PaSm₂K₂Se₆ in C2/m by r2SCAN+rVV10 => sizes of spin moments without 4f moments (with spin-orbit coupling, Pa) 0.93 μB, net spin moment without 4f moments (with spin-orbit coupling) 0.95 μB per formula unit